With r2SCAN, we obtain for orthorhombic TiAuSi₂ in Cmcm, #63 an interband ε2 (0.5 eV) of 27, an interband ε2 (0.75 eV) of 26, an interband ε2 (1 eV) of 30, an interband ε2 (1.25 eV) of 28, an interband ε2 (1.5 eV) of 31 and an interband ε2 (2 eV) of 27.
Calculations on hexagonal Ti₉Zn₃Ga₂C₄ in P6̄m2, #187 with r2SCAN yield a density of 5.36 g/cm³, an energy above competing phases of 86 meV/atom, a cohesive energy of 5.23 eV/atom and a states at Fermi level of 0.44 per eV per atom.
With r²SCAN+rVV10, we obtain for orthorhombic SrAu₂SnS₄ in I222, #23 an energy above hull of 57 meV/atom, a cohesive energy of 3.97 eV/atom, a density of 6.07 g/cm³ and a formation energy with spin-orbit coupling of -0.791 eV/atom.
With r2SCAN, we obtain for the monoclinic CsAgI₂(0 1 0) surface in C2/c, #15 a surface energy of 0.06 J/m2.
With r²SCAN+rVV10, we obtain for monoclinic SnPt₃S₈ in C2/m, #12 (-2.4% biaxial strain parallel to (100)) (remark: doubtful) a hole mass (harmonic mean over directions) of 1.007 m_e.
Calculations on the tetragonal Sc₅Au₄In(1 0 1) surface in P4/mmm, #123 (t_film = 13.2 Å) with rMS-RPBEl yield a work function of 3.51 eV.
With r2SCAN, we obtain for tetragonal Zr₃Zn₂In in P4/mmm, #123 a field gradient Vzz (Zn) of -2.35 ×10²¹ V/m², a field gradient's asymmetry (Zn) of 0.00, a quadrupole coupling size (Zn) of 6.93 MHz, a highest NQR line (Zn) of 2.08 MHz, a field gradient Vzz (In) of -11.0 ×10²¹ V/m² and a field gradient's asymmetry (In) of 0.00.
Calculations on triclinic GaPO₃S in P1, #1 with r2SCAN yield an isochoric specific heat at 298 K of 0.573 J/(g K).
Calculations on tetragonal YAgBi₂ in P4/nmm, #129 with r²SCAN+rVV10 (remark: metallic, and in good metals electrons carry most of the heat) yield an electronic thermal conductivity by Wiedemann Franz at 300 K (r2SCAN) of 32 W/(m K), a bulk over shear modulus of 2.45, a longitudinal sound speed of 3.23 km/s, a transverse sound speed of 1.66 km/s, a mean sound speed of 1.86 km/s, a Debye temperature of 187 K and a minimum lattice thermal conductivity of 0.42 W/(m K).
Calculations on monoclinic calcium oxalate in C2/m, #12 with r2SCAN yield a mean Bader charge (Ca) of 1.67 e, a mean Bader charge (C) of 1.76 e and a mean Bader charge (O) of -1.30 e.
Calculations on trigonal Li₂Pd(OH)₆ in P3̄, #147 with r²SCAN+rVV10 yield a quadrupole coupling size (O) of 7.90 MHz, a highest NQR line (O) of 2.20 MHz, a field gradient Vzz (H) of 3.68 ×10²¹ V/m², a field gradient's asymmetry (H) of 0.08, a quadrupole coupling size (H) of 0.255 MHz and a highest NQR line (H) of 0.196 MHz.
With r2SCAN, we obtain for monoclinic La₆Ag₃N in P2₁/c, #14 a field gradient Vzz (N) of 0.22 ×10²¹ V/m², a field gradient's asymmetry (N) of 0.91, a quadrupole coupling size (N) of 0.111 MHz and a highest NQR line (N) of 0.108 MHz.
With r2SCAN, we obtain for orthorhombic Zr₃CBi in Cmcm, #63 a states at the Fermi level per eV per atom of its element (Zr 4d) of 0.64, a states at the Fermi level per eV per atom of its element (C 2p) of 0.066, a states at the Fermi level per eV per atom of its element (Bi 6s) of 0.010 and a states at the Fermi level per eV per atom of its element (Bi 6p) of 0.15.
With r²SCAN+rVV10 with HSE06 band edges, we obtain for SiO₂ (101) [P4₁2₁2] grown on AlPO₄ (0001) a valence offset (film less substrate) of -2.77 eV and a conduction offset (film less substrate) of -3.06 eV.
With TASK, we obtain for triclinic C₁₀H₁₄O₄Pt in P1̄, #2 (remark: doubtful) an electron effective mass of 3.21 m_e.
With r2SCAN, we obtain for rhombohedral BaZn₃Sn₃ in R3̄m, #166 a colour CIELAB (L*) of 79, a colour CIELAB (a*) of 3, a colour CIELAB (b*) of -5 and a colour CIELAB (C*) of 6.
With rVV10, we obtain for trigonal VSeTe in P3m1, #156 (remark: doubtful: the cell is unstable against strain in DFT) an elastic constant C44 of 13.86 GPa and a Poisson's ratio (Hill average) of 0.308.
Calculations on tetragonal BaAgPTe₄ in I4̄, #82 with HSE06+BSE yield a binding energy of the lowest direct exciton of 0.261 eV.
Calculations on trigonal CsAcMo₂O₈ in P3̄m1, #164 with r2SCAN yield a vibrational free energy (50 K) of 59 meV/atom, a vibrational free energy (100 K) of 54 meV/atom, a vibrational free energy (200 K) of 34 meV/atom, a vibrational free energy (298 K) of 6 meV/atom, a vibrational free energy (600 K) of -116 meV/atom and a vibrational free energy (1000 K) of -333 meV/atom.
With r2SCAN, we obtain for orthorhombic PrPd₂Ge in Pnma, #62 a states at the Fermi level of 0.40 per eV per atom.
Calculations on tetragonal Co₂CuAl₄ in I4/mmm, #139 with r2SCAN yield a volume of 13.3 Å³/atom.
With SCAN, we obtain for orthorhombic TiNi₅ in Cmmm, #65 a density of states within about 0.2 eV of the Fermi level of 1.039 states/eV per atom.
Calculations on HfCu2 in Imma (no spin) with r2SCAN yield a formation energy of -0.14 eV/atom.
With r²SCAN+rVV10 with HSE06 band edges, we obtain for ilmenite-type MgTiO₃ (101̄4) with a Pb (111) overlayer an electron barrier of 0.90 eV.
Calculations on Y4Te3Se4 in C2/m with r²SCAN+rVV10 yield an electron effective mass of 0.64 m_e.
Calculations on monoclinic SrW₂Se₆ in C2/m, #12 with LDA yield a calculated band gap of 0.39 eV.
Calculations on tetragonal Zr₂Ru₅B₂Sb in P4/mbm, #127 with r2SCAN yield a states at the Fermi level per eV per atom of its element (Zr 4d) of 0.31, a states at the Fermi level per eV per atom of its element (Ru 4d) of 0.35, a states at the Fermi level per eV per atom of its element (B 2p) of 0.11, a states at the Fermi level per eV per atom of its element (Sb 5s) of 0.006 and a states at the Fermi level per eV per atom of its element (Sb 5p) of 0.071.
Calculations on monoclinic Au₇In₂Ga₂ in C2/m, #12 with r2SCAN yield a states at Fermi level with spin-orbit coupling of 0.25 per eV per atom.
Calculations on orthorhombic In₂SeBrCl₃ in Fmm2, #42 with r2SCAN (remark: doubtful) yield an electron effective mass of 0.81 m_e.
Calculations on monoclinic ordered In₀.₇₅Ga₀.₂₅N in Cm, #8 with r²SCAN+SOC (remark: The undoped crystal's own electrons and holes change the coefficient by 10 μV/K or more up to 10¹⁹ per cm³ at 600 K and up to 10²⁰ at 900 K, and the second set's often at heavier doping and lower temperature too. Those values, of which some even have their sign reversed, hang on the gap, and on giving electrons and holes the same relaxation time. r2SCAN usually makes a gap too narrow. HSE06 gives these bands a gap of 1.02 eV) yield a undoped Seebeck coefficient (best conducting, 300 K) of -416 μV/K, a undoped Seebeck coefficient (best conducting, 600 K) of -218 μV/K, a undoped Seebeck coefficient (best conducting, 900 K) of -150 μV/K, a undoped Seebeck coefficient (second, 300 K) of -511 μV/K, a undoped Seebeck coefficient (second, 600 K) of -247 μV/K and a undoped Seebeck coefficient (second, 900 K) of -172 μV/K.
With r2SCAN, we obtain for orthorhombic EuY₂TaO₇ in Cmcm, #63 an energy above hull of 0.0 meV/atom, a cohesive energy of 7.06 eV/atom, a density of 7.03 g/cm³ and a formation energy with spin-orbit coupling of -3.584 eV/atom.
Calculations on a native titanium interstitial (Tiᵢ) in monoclinic RbTi₂Br₉ in P2/c, #13 with r²SCAN+rVV10 with HSE06 band edges (remark: further charges may be stable) yield an emission width at 300 K (hole capture at charge +1) of 0.23 eV.